{"compound": "Ba3CaPb2O8", "space_group": "P-3m1, #164", "method": "MACE-MPA-0 (machine-learned potential)", "remark": "without LO-TO splitting", "ω_max(Γ) [cm⁻¹]": 689}
{"compound": "AgNiF3", "space_group": "Cmcm, #63", "method": "r2SCAN+U", "elastic stiffness constant C11 [GPa]": 146, "elastic stiffness constant C12 [GPa]": 64.5, "elastic stiffness constant C13 [GPa]": 62.5, "elastic stiffness constant C22 [GPa]": 99.0, "elastic stiffness constant C23 [GPa]": 87.3, "elastic stiffness constant C33 [GPa]": 171}